r2SCAN predicts that Na$_{4}$NpO$_{5}$ in I4/m (at 300 K) has an a-axis κ$_{ph}$ within one 100 nm crystallite of 2.9 W/m·K, an intragrain lattice thermal conductivity along b for a grain size of 100 nm of 2.9 W/m·K and an intragranular κ$_{lat}$ along the c axis (grain size 100 nm) of 5.2 W/m·K. r2SCAN+rVV10 and r2SCAN gives SnS in Cmc21 (remark: signs depend on the cell's orientation) an e$_{15}$ of -0.95 C/m2, an e$_{24}$ of 0.76 C/m2, an e$_{31}$ of 0.27 C/m2, an e$_{32}$ of 0.32 C/m2 and an e$_{33}$ of -1.94 C/m2. MS-B86bl predicts that a tungsten atom occupying a tantalum lattice site in HfTaSe in P4/nmm (1 in 8) has a N(E) within ~0.4 eV of E$_{F}$ of 0.507 states/eV per atom. r2SCAN+rVV10 gives P42/mnm MgF2(101) on P63/mmc InSe(0001) a W$_{sep}$ of 0.228 J m⁻², a minimum atom–atom distance between film and substrate of 2.98 Å and an interface dipole of 0.326 eV. HSE06 predicts that HfZr2N4 in Cmcm has a calculated energy band gap of 0.75 eV. r2SCAN+SOC gives CsSrGaS$_{3}$ in Cmcm a spin-splitting energy ΔE (VB) of 0.00 meV, a k-linear spin-splitting coefficient of the valence band of 0.00 eV Å, an energy separation of the spin-split conduction bands of 0.00 meV and a coefficient α of the linear-in-k spin splitting in the conduction band of 0.00 eV Å. r2SCAN+rVV10 gives Ba$_{4}$AlAs$_{4}$ in P4$_{2}$/nmc a L* value of 58, a redness (a*) of 0.00, a CIELAB b* (+ yellow, − blue) of -3 and a CIELAB chroma C* of 3. HSEsol gives Na$_{2}$CuPS$_{4}$ in I$\bar{4}$ (remark: doubtful) a hole eff. mass (directional harmonic avg.) of 4.445 m0. HSE06 predicts that a pair made of a germanium atom occupying a lanthanum lattice site and a lanthanum vacancy in A-type La$_{2}$O$_{3}$ (remark: the host may rearrange around Ge_La–v_La(+1); Ge_La–v_La can rearrange into a lower defect; the host may rearrange around v_La(0)) has a binding energy E$_{b}$ (Fermi level at the host's own trapped hole's level, > 0 is attractive) of 0.58 eV. r2SCAN+D3(BJ) gives CrIrSe in Cmcm (on the lattice of CrIrTe) a N(E) within ~0.2 eV of E$_{F}$ of 0.383 states/eV per atom. HSE06 predicts that Mg$_{3}$Al$_{2}$P$_{4}$ in C2/c (at 6 GPa) has a calculated energy band gap of 1.82 eV. r2SCAN+rVV10 with HSE06 band edges gives a potassium atom occupying a barium lattice site in BaSc$_{2}$Te$_{4}$ in Pnma (in the growth that favours it most) a defect formation energy at the valence band maximum (q = 0) of 0.25 eV and a defect formation energy at the valence band maximum (q = -1) of 0.27 eV.